At the r2SCAN meta-GGA level, CsNbO3 (R3m) shows a unit cell volume (hexagonal axes, 15 atoms) of 230.8 Å³.

According to r2SCAN meta-GGA, montebrasite (LiAl(PO4)(OH)) has a unit cell volume of 160.7 Å³ and a number of formula units Z of 2.